Simulation summary

Crystal	Space group	Method	Product of resistivity and electron mean free path along the least favourable axis [×10⁻¹⁶ Ω m²]
Ni2LaSb2	P4/nmm, no. 129	r2SCAN	31.8
Mg8PdAu2	C2/m	r2SCAN	16.3
ordered MgIn0.8Al0.2	P4/mmm, no. 123	r2SCAN	8.88
Al5Ru6Zr	Immm, no. 71	r2SCAN	12.5